Simulation summary

Within DFT (r2SCAN), SrRuO5 [No. 2] is found to have a mass density of 3.91 g/cm3, a formation energy ΔEcp relative to the most competing phases of 90 meV/atom, a cohesive energy (E_coh) of 4.65 eV/atom and a D(EF) of 0.34 per eV per atom. a-(Y2O3)0.384(Al2O3)0.312(SiO2)0.214(La2O3)0.089 was studied in a learned potential, where its ρ equals 4.324 g/cm3, its total atom concentration equals 74.154 atoms/nm³ and its average coordination number of the cations equals 5.512.